{"compound": "Sb", "system": "(0001) film, about 15 Å thick, with Ge for the outermost Sb", "method": "GGA-PBEsol", "remark": "doubtful", "density of electronic states g(E) within roughly 0.2 eV on either side of the Fermi level [states/eV per atom]": 0.567}
{"compound": "BiRuO3", "space_group": "P4mm", "method": "r2SCAN+rVV10", "density of electronic states g(E) within roughly 0.2 eV on either side of the Fermi level [states/eV per atom]": 0.453}
{"compound": "SbGaNAs", "space_group": "Pmm2", "method": "GGA-PBE", "density of electronic states g(E) within roughly 0.2 eV on either side of the Fermi level [states/eV per atom]": 0.242, "mean Fermi velocity ⟨vF⟩ [10⁵ m/s]": 5.684}